Compound  Symmetry  System  Theory  Remark  Result
antiperovskite InSc₃N  Pm-3m, no. 221  ε_[110] = -2.4%, uniaxial  HISS  -  calculated E_gap 0.00 eV
YPdGa  Pnma  -  DFT-r2SCAN  -  Im ε_inter at ħω = 0.5 eV 82; Im ε_inter at ħω = 0.75 eV 59; Im ε_inter at ħω = 1 eV 33; Im ε_inter at ħω = 1.25 eV 26; Im ε_inter at ħω = 1.5 eV 19; Im ε_inter at ħω = 2 eV 12
amorphous Ge₂₅Si₇Sb₂₀Te₄₈ (at.%)  -  -  r2SCAN+rVV10  a learned potential made the glass; its conductivities tend to be high  Cahill-Pohl lower limit to the thermal conductivity at 300 K 0.27 W/(m·K); high-temperature limit of the Cahill-Pohl minimum thermal conductivity 0.28 W/(m·K); compressional wave velocity 2.42 km s⁻¹; shear-wave velocity V_S 1.32 km s⁻¹
Pd₂Bi₂O₇  Fd-3m, no. 227  -  DFT-HSE06  -  calculated E_gap 1.63 eV
BaSrAs6  Cm  -  r2SCAN + SOC  The undoped crystal's own electrons and holes change the coefficient by 10 μV/K or more up to 10²⁰ per cm³ at 300 K, up to 10²⁰ at 600 K and up to 10²⁰ at 900 K, and the second set's often at heavier doping and lower temperature too. Those values, of which some even have their sign reversed, hang on the overlap, and on giving electrons and holes the same relaxation time. r2SCAN can close a real gap. HSE06 gives these bands a gap of 0.03 eV  undoped electrical conductivity over relaxation time along the best-conducting direction at 300 K 32 ×10¹⁸ per Ω m s; undoped electrical conductivity over relaxation time along the best-conducting direction at 600 K 38 ×10¹⁸ per Ω m s; undoped electrical conductivity over relaxation time along the best-conducting direction at 900 K 47 ×10¹⁸ per Ω m s; σ/τ (no doping, second principal direction, T = 300 K) 13 ×10¹⁸ per Ω m s; σ/τ (no doping, second principal direction, T = 600 K) 15 ×10¹⁸ per Ω m s; σ/τ (no doping, second principal direction, T = 900 K) 18 ×10¹⁸ per Ω m s
interface of AlAs with GaAsP (P fraction 0.75) grown on GaAs(001)  -  -  HSE06 + SOC  -  CBO (GaAs₀.₂₅P₀.₇₅ − AlAs) 0.056 eV; VBO (AlAs − GaAs₀.₂₅P₀.₇₅) -0.377 eV; calculated energy gap of AlAs 1.971 eV; calculated energy gap of GaAs₀.₂₅P₀.₇₅ 1.650 eV
Fe₃V₂Ta  P4/mmm, no. 123  -  DFT-r2SCAN  -  ρλ along the worst axis 19.0 ×10⁻¹⁶ Ω m²; spin polarization P of the electric current 50 %
Au₈Mg₂Ca  C2/m, no. 12  -  DFT-r2SCAN  -  400–700 nm absorption cross section per volume of a sphere in water in the small-particle limit 23 μm²/μm³; 700–1350 nm absorption cross section per volume of a sphere in water in the small-particle limit 3.2 μm²/μm³